When ScMoGa (Imma) is calculated with r²SCAN (remark: metallic, and in good metals electrons carry most of the heat), the B/G is 1.92, the speed of sound (longitudinal) is 5.90 km/s, the sound velocity vT (shear mode) is 3.27 km/s, the Debye velocity is 3.65 km/s, the ΘD is 418 K and the κL,min is 1.0 W m⁻¹ K⁻¹.
We ran r²SCAN on Ga8IrSc2 (P4/mmm, no. 123) (remark: metallic, and in good metals electrons carry most of the heat) and found that its B/G is 2.24, its speed of sound (longitudinal) is 4.54 km/s, its sound velocity vT (shear mode) is 2.40 km/s, its Debye velocity is 2.68 km/s, its ΘD is 311 K and its κL,min is 0.79 W m⁻¹ K⁻¹.
When CdCu2SiSe4 (I-42m, no. 121) is calculated with r²SCAN, the B/G is 2.58, the speed of sound (longitudinal) is 4.35 km/s, the sound velocity vT (shear mode) is 2.20 km/s, the Debye velocity is 2.46 km/s, the ΘD is 260 K and the κL,min is 0.61 W m⁻¹ K⁻¹.
When GaAuSe2 (P4_2/m, no. 84) is calculated with r2SCAN+rVV10, the B/G is 1.98, the speed of sound (longitudinal) is 2.08 km/s, the sound velocity vT (shear mode) is 1.14 km/s, the Debye velocity is 1.27 km/s, the ΘD is 124 K and the κL,min is 0.26 W m⁻¹ K⁻¹.
When erbium nickelate perovskite (P2_1/c, no. 14) is calculated with r2SCAN+U, the B/G is 2.18, the speed of sound (longitudinal) is 6.07 km/s, the sound velocity vT (shear mode) is 3.24 km/s, the Debye velocity is 3.62 km/s, the ΘD is 494 K and the κL,min is 1.5 W m⁻¹ K⁻¹.
When Co6MgAs2P2 (Amm2, no. 38) is calculated with r²SCAN (remark: metallic, and in good metals electrons carry most of the heat), the B/G is 2.00, the speed of sound (longitudinal) is 6.32 km/s, the sound velocity vT (shear mode) is 3.46 km/s, the Debye velocity is 3.86 km/s, the ΘD is 503 K and the κL,min is 1.4 W m⁻¹ K⁻¹.
We ran r2SCAN+rVV10 on (C2H6OS)(CHBr3) (Cc) and found that its B/G is 2.30, its speed of sound (longitudinal) is 2.46 km/s, its sound velocity vT (shear mode) is 1.29 km/s, its Debye velocity is 1.44 km/s, its ΘD is 177 K and its κL,min is 0.48 W m⁻¹ K⁻¹.
We ran r2SCAN+rVV10 on C4H10ClNO3 (P2_1, no. 4) and found that its B/G is 3.92, its speed of sound (longitudinal) is 3.93 km/s, its sound velocity vT (shear mode) is 1.72 km/s, its Debye velocity is 1.94 km/s, its ΘD is 269 K and its κL,min is 0.89 W m⁻¹ K⁻¹.